Computed values

CaZn3Si (Imma) by DFT (r2SCAN) => real part of the dielectric constant at a wavelength of 633 nm 2.4, imaginary part of the dielectric constant at a wavelength of 633 nm 19
Rh₃RuCa₂Si₄ (P4̄m2) by DFT (r2SCAN) => Ru NQCC (absolute value) 48.5 MHz, highest Ru NQR frequency 14.6 MHz
Pt₂LaAs₂ (I4/mmm) by DFT (r2SCAN) => DOS(EF) (with SOC) 0.45 per eV per atom
Pt9Al2Sn (P-3m1) by DFT-PBEsol => density ρ 17.73 g/cm3, mean NN distance 2.738 Å, lattice parameter a 5.546 Å, cell parameter along the c axis 6.783 Å, avg. NN distance at the Sn site (12 neighbors) 2.794 Å
GaCuP₂Cl₄ (Ccce) by r2SCAN+rVV10 => E_form -0.88 eV per atom
Nb₂Sr₃O₇ (I4/mmm) by DFT (r2SCAN) => imaginary part of the dielectric constant due to interband transitions at 3 eV 0.35, imaginary part of the dielectric constant due to interband transitions at 5 eV 1.8
indium monosulfide (100) covered by Ni₃Sn₄ (100) by r2SCAN+rVV10 => shortest film–substrate distance 2.20 Å, dipole potential step across the interface -1.28 eV
PbSi₅C₂ (Amm2) by GFN1-xTB (tight binding) => lowest optical-branch frequency at the BZ center (negative for an imaginary mode) 80.42 cm^-1
BeAgKBr₄ (P2₁/m) by r2SCAN+rVV10 => average atomic basin volume of potassium from Bader analysis 21.8 Å^3, average atomic basin volume of silver from Bader analysis 20.6 Å^3, average atomic basin volume of beryllium from Bader analysis 2.1 Å^3, average atomic basin volume of bromine from Bader analysis 36.0 Å^3
Ba6PSe2I3 (C2/m) by r2SCAN+rVV10 => plasma energy 2.95 eV, square root of the mean-square Fermi velocity 5.76 ×10⁵ m/s, bulk resistivity × electron mean free path 33.3 ×10⁻¹⁶ Ω m², lowest plasma frequency ωp 2.75 eV, largest principal value of ωp 3.08 eV, ρ × λ (best axis) 31.2 ×10⁻¹⁶ Ω m²
zinc telluride (110) covered by calcium titanate (100) by r2SCAN+rVV10 => work of separation W_sep 0.324 J/m2, shortest film–substrate distance 2.00 Å, dipole potential step across the interface -0.651 eV
LaAsP₄ (P2₁/m) by r2SCAN with spin–orbit coupling (remark: The undoped crystal's own electrons and holes change the coefficient by 10 μV/K or more up to 10¹⁸ per cm³ at 300 K, up to 10¹⁹ at 600 K and up to 10²⁰ at 900 K, and the second set's often at heavier doping and lower temperature too. Those values, of which some even have their sign reversed, hang on the gap, and on giving electrons and holes the same relaxation time. r2SCAN usually makes a gap too narrow. HSE06 gives these bands a gap of 0.63 eV) => intrinsic S at 600 K -100 μV/K, intrinsic S at 900 K -89 μV/K
Sn₂PdBa₃O₉ (P3̄m1) by DFT (r2SCAN) => Sn 5p electron count per atom (filled states) 0.9, mean energy of the filled tin 5p states measured from the valence band edge -4.30 eV, O 2p electron count per atom (filled states) 5.2, mean energy of the filled oxygen 2p states measured from the valence band edge -2.00 eV
BiScCa (P4/nmm), (001) surface plane by DFT (r2SCAN) => E_vac − EF 2.22 eV
Pd₅NiSi₃ (I4̄m2), -0.5% uniaxial strain along [100] by r2SCAN+rVV10 => volume per atom 14.6 Å3/atom
IrNi₄Co (P1̄) by DFT (r2SCAN) => volume per atom 11.3 Å3/atom